* Au8Si (I4/mmm): r2SCAN meta-GGA heat of formation 0.10 eV/atom
* CrF3 (chromium(III) fluoride) (R-3c), (11-20) surface, top layer 2 F, then F: r2SCAN+U occupied surface-state energy relative to the VBM 0.70 eV, unoccupied surface-state position below the conduction band edge 0.23 eV, tensile surface stress τ averaged over in-plane directions -0.2 N/m
* Na2HPO3·5H2O (Pmn21): r2SCAN and r2SCAN+rVV10 (remark: signs depend on the cell's orientation) purely electronic Pockels coefficient r23 0.07 pm/V, purely electronic Pockels coefficient r13 -0.19 pm/V, purely electronic Pockels coefficient r51 -0.19 pm/V, purely electronic Pockels coefficient r42 0.07 pm/V, purely electronic Pockels coefficient r33 0.02 pm/V
* AsBrNa6O5 (F-43m): r2SCAN meta-GGA E_hull 7 meV atom⁻¹, cohesive energy per atom 3.65 eV/atom, density 2.85 g/cm^3